GeIr5Ti2 (Pbam); r²SCAN; Fermi-level density of states: 0.36 per eV per atom